Computed values

Within MEAM (force field), orthorhombic Co1 Fe2 Ni5 in Cmmm, No. 65 is found to have a bulk modulus B$_{0}$ of 193 GPa.

Ca2Ni6SiC in R-3m was studied in DFT (r2SCAN), where its bulk modulus B$_{0}$ equals 138 GPa.

monoclinic Cu1 In1 Se3 Ti1 in P2$_{1}$/m, No. 11 was studied in DFT (r2SCAN), where its bulk modulus B$_{0}$ equals 37 GPa.

Within DFT (PBEsol), monoclinic Hf1 Y4 Zn6 Zr1 in C2/m, No. 12 is found to have a bulk modulus B$_{0}$ of 80 GPa.